r2SCAN run on Li2TcCl6 (C2/m) finished: unit cell volume (18 atoms) = 405.9 Å³
rev-vdW-DF2 run on Ge3BiGaTe6 (R3m) finished: unit cell volume (hexagonal axes, Z = 3) = 951.5 Å³
PBE run on PbZrO3 (P4mm) finished: unit cell volume = 75.40 Å³, number of atoms in the cell = 5
r2SCAN run on Ba2CoPtO6 (P-3m1) finished: unit cell volume = 141.0 Å³, number of atoms in the cell = 10, volume per atom = 14.10 Å³
EAM (force field) run on ZrPt7 (Fm-3m) finished: unit cell volume = 515.4 Å³, number of atoms in the cell = 32, volume per atom = 16.11 Å³
r2SCAN run on Fe2Co3Al (Cmmm) finished: unit cell volume (Z = 2) = 137.2 Å³, volume per atom = 11.43 Å³
r2SCAN+rVV10 run on Li4BeBr6 (Cc) finished: unit cell volume = 1059 Å³, number of formula units Z = 4
r2SCAN+rVV10 run on cesium silver indium chloride double perovskite finished: unit cell volume = 1132 Å³, number of atoms in the cell = 40
PBEsol run on SrCa2Se3 (P-3m1) finished: unit cell volume = 160.2 Å³, number of atoms in the cell = 6
HSEsol run on β-Ti3Au finished: unit cell volume = 127.9 Å³, number of atoms in the cell = 8, volume per atom = 15.99 Å³
r2SCAN+rVV10 run on BiAl2Se5 (C2/m) finished: unit cell volume (Z = 4) = 864.3 Å³
HSE06 run on BaAuGa2 (Cmcm) finished: unit cell volume (Z = 4) = 401.3 Å³, volume per atom = 25.08 Å³
SevenNet-0 (machine-learned potential) run on TaNbO5 (I4mm) finished: unit cell volume = 272.7 Å³, number of formula units Z = 2
r2SCAN run on BaMg2Au (Cmcm) finished: unit cell volume (Z = 4) = 455.4 Å³
PET-MAD-S 1.6 (machine-learned potential) run on Hf3ZrNbC3N2 (Imm2) finished: unit cell volume = 240.9 Å³, number of formula units Z = 2
mBEEF run on YScCTe (P6_3mc) finished: unit cell volume (8 atoms) = 163.0 Å³, volume per atom = 20.38 Å³